First-principles data

r2SCAN+rVV10 run on Bi4 Mg1 Rh2 in R-3m, rhombohedral finished: shortest Mg–Rh distance = 2.72 Å, shortest Rh–Bi distance = 2.80 Å
DFT-r2SCAN run on Mg2 N4 Si1 Ti1 in Pmn2₁, orthorhombic finished: calculated E_g (nonpolar reference) = 1.32 eV
DFT-r2SCAN run on Fe2 O1 Ti4 in Fd-3m, cubic finished: DOS at E_F = 0.39 per eV per atom
r2SCAN+rVV10 run on Ga2 Te3 in Imm2, orthorhombic, T = 600 K finished: lattice thermal conductivity = 1.8 W m-1 K-1, k_L (no isotope scattering) = 1.8 W m-1 K-1, lattice thermal conductivity including grain-boundary scattering (100 nm grains) = 1.5 W m-1 K-1, lattice contribution to the thermal diffusivity = 1.4 mm²/s, heat capacity at constant volume (C_v) = 1.31 MJ/(m³ K), anharmonic linewidth/frequency (heat-capacity-weighted, %) = 2.8
PET-OMAD-S (machine-learned potential) run on ordered Cs₁.₅K₁.₅Bi in P3m1, trigonal (remark: without LO-TO splitting) finished: maximum zone-center phonon frequency (no LO-TO splitting) = 109 cm^-1
DFT-r2SCAN run on Eu1 K2 O3 in C2/c, monoclinic finished: net magnetization = 0.56 T
DFT-r2SCAN run on Ge4 Ho1 Rh6 in P-6m2, hexagonal finished: Re ε_r at 633 nm wavelength = 0.51, imaginary part of the relative permittivity at 633 nm = 21
PET-OMat-S (machine-learned potential) run on TaPt2Al in P4/mmm finished: min. optical phonon freq. at Γ (imag. as negative) = 77.73 cm^-1
DFT-PBEsol run on ordered PbSi₀.₅Ge₁.₅ in Cm, monoclinic (remark: without LO-TO splitting) finished: maximum zone-center phonon frequency (no LO-TO splitting) = 359 cm^-1
DFT-r2SCAN run on Ca3 O7 Si2 in P2₁/c, monoclinic, T = 600 K finished: wavenumber below which modes carry 50% of the heat in a polycrystal with 100 nm grains = 71 cm^-1, wavenumber below which modes carry 90% of the heat in a polycrystal with 100 nm grains = 470 cm^-1
DFT-r2SCAN run on As1 Cd1 Ge1 P1 in I2₁2₁2₁, orthorhombic finished: longitudinal e_max = 0.03 C/m², maximum d_33 over all directions = 0.3 pC/N, largest piezoelectric shear constant d = 2.5 pC/N, magnitude of the hydrostatic piezoelectric coefficient d_h = 0.0 pC/N, largest longitudinal piezoelectric voltage constant = 2.0 mV m/N, (k_t²)_max = 0.0 %
DFT-r2SCAN run on Cu1 S1 Sc1 Se2 Sn1 in Cmcm, orthorhombic finished: mean net atomic charge of Cu from Bader analysis = 0.37 e, mean net atomic charge of Sc from Bader analysis = 1.79 e, mean net atomic charge of Sn from Bader analysis = 1.09 e, mean net atomic charge of Se from Bader analysis = -1.05 e, mean net atomic charge of S from Bader analysis = -1.16 e